Calculated properties

Crystal & Symmetry & Functional & Orbital moment mL of the most magnetic atom calculated with r²SCAN [μ_B] \\
\hline
Co1 Fe1 Pt2 & I4/mmm & r²SCAN with spin-orbit coupling in second variation & 0.060 \\